Computed values

Si4SOSe6 in Cm by r²SCAN+D3(BJ) => cell volume (24 atoms) 627.6 Å³, volume per atom 26.15 Å³
BSe in R3m by HSE06+D3 => volume of the unit cell (hexagonal axes, Z = 6) 185.4 Å³
Ti2LaLiO6 in R32 by r2SCAN => volume of the unit cell (hexagonal axes, 30 atoms) 336.9 Å³
Ta2ZrC3 in I4/mmm by RPBE => volume of the unit cell 142.8 Å³, number of formula units Z 2, volume per atom 11.90 Å³
PdTaSi in Pnma by r2SCAN => volume of the conventional unit cell (12 atoms) 179.0 Å³, volume per atom 14.92 Å³
Ba5Ga5Sn in P-6m2 by r2SCAN => unit-cell volume 344.6 Å³, number of atoms in the cell 11
V2BiNaO8 in C2/m by r²SCAN+U => volume of the unit cell 353.0 Å³, number of formula units Z 2
WYMgCaO6 in Cm by r2SCAN => unit cell volume (Z = 2) 249.8 Å³
La3AlC in Pm-3m by PET-OMat-S (machine-learned potential) => unit cell volume (Z = 1) 140.5 Å³
PbOsTi in Cmcm by PBEsol => unit-cell volume (Z = 4) 207.8 Å³
half-Heusler NbIrGe in F-43m by HSE06 => volume of the conventional unit cell 212.0 Å³, number of formula units Z 4
GaPt2Sc3 in P4/mmm by vdW-DF-C09 => volume of the conventional unit cell 105.2 Å³, number of formula units Z 1
Ca4PAsI2 in C2/m by PBE => cell volume V (16 atoms) 492.9 Å³
La5BaO8 in I-4 by r²SCAN+D4 => unit-cell volume (28 atoms) 440.8 Å³
LaYFe2O6 in P-3m1 by PBEsol (remark: not the ground state) => unit cell volume (10 atoms) 130.1 Å³
AlYIn in P63/mmc by PBEsol => cell volume (Z = 2) 134.0 Å³, volume per atom 22.34 Å³